First-principles data

MgPb3Se2Te2 (space group Cmmm)
functional: optB88-vdW
direction-averaged hole mass mh (harmonic mean): 0.123 m_e